DFT results

- orthorhombic MnFe2Ni5 in Cmmm: PBEsol (remark: another spin order may be lower) total magnetic moment 11.11 μB per formula unit
- SrOs2F11 in I4/mcm: r2SCAN total magnetic moment 5.00 μB per formula unit
- FeSeF7 in P21/c: r²SCAN+U+rVV10 total magnetic moment 0.00 μB per formula unit
- tetragonal Mn5Si in P4/mmm: WC (remark: other calculations of this phase find no net moment) total magnetic moment 2.78 μB per formula unit
- monoclinic KLa4In2N3 in P2_1/m: r2SCAN (remark: the magnetic order is undecided) total magnetic moment 0.03 μB per formula unit
- triclinic Na8Ta2S9 in P-1: r2SCAN total magnetic moment 0.00 μB per formula unit
- rhombohedral LuCuO2 in R-3m: r²SCAN+U total magnetic moment 0.00 μB per formula unit
- tetragonal MoRe in P4_2/mmc: r2SCAN total magnetic moment 0.00 μB per formula unit